Simulation summary

alpha-MnSO4, start: r²SCAN
functional: G0W0@r2SCAN
r2SCAN+G0W0 band gap: 7.08 eV
smallest same-spin direct gap from G0W0 on top of r²SCAN: 7.40 eV
spin splitting of the conduction band edge (r2SCAN+G0W0): 0.00 eV
VBM spin splitting from G0W0 with an r2SCAN starting point: 0.00 eV